PET-OMat-S (machine-learned potential) predicts that tetragonal Li₄RhH₄ (I4/m, tetragonal) has a volume of the unit cell (Z = 2) of 159.1 Å³.
r²SCAN gives beta-MoB a volume of the unit cell (Z = 4) of 82.52 Å³.
r²SCAN gives Pb3Zr2TiO9 (P3m1) a cell volume (15 atoms) of 208.9 Å³.
r²SCAN predicts that wurtzite-stannite Cu₂CdGeS₄ has a conventional cell volume of 316.7 Å³, a number of atoms in the cell of 16 and a volume per atom of 19.79 Å³.
LDA gives rhombohedral NiB₄ (R3̄m, rhombohedral) a volume of the conventional unit cell (hexagonal axes) of 105.4 Å³, a number of formula units Z of 3 and a volume per atom of 7.026 Å³.
rVV10 predicts that tetragonal CCl₄ (I4̄2m, tetragonal) has a unit-cell volume of 240.4 Å³ and a number of atoms in the cell of 10.
HSE06 predicts that LiLuNiSi (F-43m) has a unit cell volume (Z = 4) of 228.5 Å³.
r2SCAN+rVV10 gives monoclinic K₂CeEr₂S₆ (C2/m, monoclinic) a volume of the unit cell (22 atoms) of 605.9 Å³.
PBE predicts that orthorhombic Pd₂GeSi (Pmc2₁, orthorhombic) has a conventional cell volume of 126.6 Å³ and a number of formula units Z of 2.
PBE predicts that Ti4Fe2B (Fd-3m) has a unit cell volume (Z = 16) of 1542 Å³.
PBEsol predicts that orthorhombic BaCaMg₄As₄ (Cmme, orthorhombic) has a unit cell volume of 957.6 Å³ and a number of formula units Z of 4.
r2SCAN+rVV10 predicts that GaSn2Sb (P-421m) has a volume of the conventional unit cell of 2528 Å³ and a number of atoms in the cell of 80.
r²SCAN predicts that Cs2RhH5 (Fmm2) has a cell volume V (32 atoms) of 745.9 Å³.
PBEsol gives rock salt SiC a volume of the unit cell of 65.50 Å³ and a number of formula units Z of 4.
MACE-MPA-0 (machine-learned potential) predicts that tetragonal MgTi₂Ni₃ (P4/mmm, tetragonal) has a unit-cell volume (Z = 1) of 84.55 Å³ and a volume per atom of 14.09 Å³.
r²SCAN predicts that Y2Au4GaAl3 (P-4m2) has a unit cell volume of 194.8 Å³ and a number of formula units Z of 1.